Computed values

Co$_{2}$Fe$_{2}$Ni [I4mm] by PBEsol => volume 11 Å³/atom